PBEsol+DMFT predicts that a cupric molybdate-III(100) slab (CuMoO4) (13.9 Å thick film) (remark: not the ground state) has a Sommerfeld coefficient γ of 30.726 mJ/(mol K²).